{"formula": "K2CuP", "sg": "Cmcm, #63", "xc": "HSEsol", "unit cell volume (Z = 4) [Å³]": 409.0, "volume per atom [Å³]": 25.56}
{"formula": "Tl2Mg3Cl8", "sg": "R-3m, #166", "xc": "r2SCAN+rVV10", "unit cell volume (hexagonal axes) [Å³]": 1042, "number of atoms in the cell": 39, "volume per atom [Å³]": 26.71}
{"formula": "HoMnAl3Si", "sg": "Pmma, #51", "xc": "DFT-PBE", "unit cell volume (Z = 2) [Å³]": 202.2}
{"formula": "CuPbBi", "sg": "F-43m, #216", "xc": "PET-OMat-S (machine-learned potential)", "volume of the conventional unit cell [Å³]": 316.9, "number of atoms in the cell": 12, "volume per atom [Å³]": 26.41}
{"formula": "Cs2NaLaAs2", "sg": "Ibam, #72", "xc": "DFT (r2SCAN)", "unit cell volume [Å³]": 926.2, "number of formula units Z": 4, "volume per atom [Å³]": 38.59}
{"formula": "TiCu2Al", "sg": "Fm-3m, #225", "xc": "DFT (LDA)", "cell volume V (Z = 4) [Å³]": 204.6, "volume per atom [Å³]": 12.79}
{"formula": "Nb5Bi", "sg": "Cmmm, #65", "xc": "DFT (r2SCAN)", "volume of the conventional unit cell (Z = 2) [Å³]": 228.2, "volume per atom [Å³]": 19.02}
{"formula": "LaScZnIn", "sg": "P42/mmc, #131", "xc": "HISS", "unit-cell volume [Å³]": 204.1, "number of formula units Z": 2}
{"formula": "TlAlPAs", "sg": "Cc, #9", "xc": "PET-OMat-S (machine-learned potential)", "unit-cell volume [Å³]": 410.3, "number of formula units Z": 4, "volume per atom [Å³]": 25.64}
{"formula": "copper dialuminide", "sg": "P4/mmm, #123", "xc": "WC", "volume of the conventional unit cell (Z = 1) [Å³]": 47.90, "volume per atom [Å³]": 15.97}
{"formula": "rock salt rubidium bromide", "xc": "DFT (r2SCAN)", "unit cell volume [Å³]": 332.3, "number of formula units Z": 4, "volume per atom [Å³]": 41.54}
{"formula": "TaVC", "sg": "P3m1", "xc": "DFT-PBE", "volume of the conventional unit cell (Z = 1) [Å³]": 37.59}